Within LDA, CdSnPAs in I212121 (remark: doubtful: it includes the strain energy of another functional's geometry) is found to have a formation energy of -0.07 eV atom⁻¹.